## chromium boride (Cr5B3) (I4/mcm)
DFT (r2SCAN) results
first moment of the normalized chromium partial phonon density of states: 276 cm-1
first moment of the normalized boron partial phonon density of states: 594 cm-1